- AgCuO2 (Pmmm, No. 47): HSE06 hybrid DFT computed gap of one spin 1.84 eV
- P3121 Te(10-10) on P-3m1 HfS2(0001): r²SCAN+rVV10 work of separation 0.23 J/m², shortest distance across 3.34 Å, interface dipole -0.28 eV